hydrogen iodide (C2/c, No. 15)
functional: r²SCAN+rVV10
root-mean-square displacement of H along one axis at 298 K: 0.300 angstrom
root-mean-square displacement of I along one axis at 298 K: 0.213 angstrom

thiospinel Ti2CuS4
functional: DFT (r2SCAN)
root-mean-square displacement of Cu along one axis at 298 K: 0.095 angstrom
root-mean-square displacement of Ti along one axis at 298 K: 0.100 angstrom
root-mean-square displacement of S along one axis at 298 K: 0.085 angstrom

titanium sesquisulfate (P-1, No. 2)
functional: r²SCAN+U
root-mean-square displacement of Ti along one axis at 298 K: 0.081 angstrom
root-mean-square displacement of S along one axis at 298 K: 0.084 angstrom
root-mean-square displacement of O along one axis at 298 K: 0.125 angstrom

EuGe3 (P6_3/mmc, No. 194)
functional: DFT (r2SCAN)
root-mean-square displacement of Eu along one axis at 298 K: 0.117 angstrom
root-mean-square displacement of Ge along one axis at 298 K: 0.107 angstrom

FeAlB2O6 (R-3, No. 148)
functional: r²SCAN+U
root-mean-square displacement of Fe along one axis at 298 K: 0.059 angstrom
root-mean-square displacement of Al along one axis at 298 K: 0.057 angstrom
root-mean-square displacement of B along one axis at 298 K: 0.061 angstrom
root-mean-square displacement of O along one axis at 298 K: 0.064 angstrom

BiSiF7 (P2_1, No. 4)
functional: DFT (r2SCAN)
root-mean-square displacement of Bi along one axis at 298 K: 0.081 angstrom
root-mean-square displacement of Si along one axis at 298 K: 0.078 angstrom
root-mean-square displacement of F along one axis at 298 K: 0.124 angstrom

RuFeBa2O6 (Fm-3m, No. 225)
functional: r²SCAN+U
root-mean-square displacement of Ba along one axis at 298 K: 0.070 angstrom
root-mean-square displacement of Fe along one axis at 298 K: 0.069 angstrom
root-mean-square displacement of Ru along one axis at 298 K: 0.051 angstrom
root-mean-square displacement of O along one axis at 298 K: 0.079 angstrom

delta-Ho2Si2O7 (Pnma, No. 62)
functional: DFT (r2SCAN)
root-mean-square displacement of Ho along one axis at 298 K: 0.065 angstrom
root-mean-square displacement of Si along one axis at 298 K: 0.062 angstrom
root-mean-square displacement of O along one axis at 298 K: 0.082 angstrom

Ba3CoSn2O9 (P-3m1)
functional: r²SCAN+U
root-mean-square displacement of Ba along one axis at 298 K: 0.076 angstrom
root-mean-square displacement of Co along one axis at 298 K: 0.076 angstrom
root-mean-square displacement of Sn along one axis at 298 K: 0.053 angstrom
root-mean-square displacement of O along one axis at 298 K: 0.087 angstrom

AgGa5Se4S4 (P-42m)
functional: DFT (r2SCAN)
root-mean-square displacement of Ag along one axis at 298 K: 0.158 angstrom
root-mean-square displacement of Ga along one axis at 298 K: 0.103 angstrom
root-mean-square displacement of Se along one axis at 298 K: 0.111 angstrom
root-mean-square displacement of S along one axis at 298 K: 0.099 angstrom

Cs2TiI6O18 (R-3, No. 148)
functional: DFT (r2SCAN)
root-mean-square displacement of Cs along one axis at 298 K: 0.128 angstrom
root-mean-square displacement of Ti along one axis at 298 K: 0.101 angstrom
root-mean-square displacement of I along one axis at 298 K: 0.103 angstrom
root-mean-square displacement of O along one axis at 298 K: 0.140 angstrom

BeCa2Si2O7 (P-42_1m, No. 113)
functional: DFT (r2SCAN)
root-mean-square displacement of Ca along one axis at 298 K: 0.087 angstrom
root-mean-square displacement of Be along one axis at 298 K: 0.077 angstrom
root-mean-square displacement of Si along one axis at 298 K: 0.063 angstrom
root-mean-square displacement of O along one axis at 298 K: 0.086 angstrom

Ca2BiScO6 (P21/c)
functional: DFT (r2SCAN)
root-mean-square displacement of Ca along one axis at 298 K: 0.085 angstrom
root-mean-square displacement of Bi along one axis at 298 K: 0.055 angstrom
root-mean-square displacement of Sc along one axis at 298 K: 0.064 angstrom
root-mean-square displacement of O along one axis at 298 K: 0.087 angstrom

PtSr4O6 (R-3c, No. 167)
functional: DFT (r2SCAN)
root-mean-square displacement of Sr along one axis at 298 K: 0.080 angstrom
root-mean-square displacement of Pt along one axis at 298 K: 0.057 angstrom
root-mean-square displacement of O along one axis at 298 K: 0.085 angstrom

PtSrSbO6 (P312, No. 149)
functional: DFT (r2SCAN)
root-mean-square displacement of Sr along one axis at 298 K: 0.091 angstrom
root-mean-square displacement of Pt along one axis at 298 K: 0.069 angstrom
root-mean-square displacement of Sb along one axis at 298 K: 0.074 angstrom
root-mean-square displacement of O along one axis at 298 K: 0.095 angstrom

GaZn2SbO6 (R3, No. 146)
functional: DFT (r2SCAN)
root-mean-square displacement of Zn along one axis at 298 K: 0.079 angstrom
root-mean-square displacement of Ga along one axis at 298 K: 0.063 angstrom
root-mean-square displacement of Sb along one axis at 298 K: 0.053 angstrom
root-mean-square displacement of O along one axis at 298 K: 0.073 angstrom